Simulation summary

r2SCAN+rVV10 predicts that Al1 Cs1 S2 (C2/c) has a shear modulus of 17 GPa and a Young's modulus of 44 GPa.
r²SCAN gives Ge1 Hf1 Os2 (Fm-3m) a shear modulus of 101 GPa and a Young's modulus of 267 GPa.
r²SCAN predicts that Au1 K2 O2 Rb1 (Pnnm) has a shear modulus of 12.8 GPa, a Young's modulus of 32.9 GPa, a Poisson ratio of 0.29, a density of 4.68 g/cm³, a hydrostatic bulk modulus of 25.2 GPa and a universal anisotropy index of 2.2.
r²SCAN predicts that α-Bi2Ti4O11 has a shear modulus of 68 GPa and a Young's modulus of 172 GPa.
r²SCAN gives ZrOsGe (P-62m) a shear modulus of 105 GPa, a Young's modulus of 270 GPa, a Poisson ratio of 0.29, a density of 11.8 g/cm³, a hydrostatic bulk modulus of 212 GPa and a universal anisotropy index of 0.13.
r²SCAN gives Si3B22C4 (Cm) a shear modulus of 183 GPa and a Young's modulus of 431 GPa.
r2SCAN+D4 gives La3 N2 (P-3m1) a shear modulus of 18 GPa and a Young's modulus of 49 GPa.
r²SCAN gives Co1 Hf1 Ni1 Zr1 (Amm2) a shear modulus of 37.5 GPa, a Young's modulus of 104 GPa, a Poisson ratio of 0.38, a density of 9.98 g/cm³, a hydrostatic bulk modulus of 147 GPa and a universal anisotropy index of 3.6.